Formula	Symmetry	Theory	Net moment [μB per atom]
trigonal Al₄CrFe₇	P3̄m1, No. 164	r²SCAN	0.00
triclinic Ba₂CrN₄Sc	P1̄, No. 2	r²SCAN	0.00